Computed values

When monoclinic Sc4PdPtCd2Zn4 (Cm, monoclinic) is calculated with PBEsol, the unit cell volume is 416.0 Å³ and the number of formula units Z is 2.
We ran r2SCAN+D3(BJ) on NaI (Fm-3m) and found that its unit cell volume (8 atoms) is 261.8 Å³ and its volume per atom is 32.72 Å³.
We ran r2SCAN+rVV10 on rhombohedral Sb4Te3 (R-3m, rhombohedral) and found that its unit cell volume (hexagonal axes) is 1352 Å³, its number of atoms in the cell is 42 and its volume per atom is 32.18 Å³.
When orthorhombic PbHg2ZnTe4 (Pmm2, orthorhombic) is calculated with PBEsol, the unit cell volume (Z = 1) is 282.1 Å³.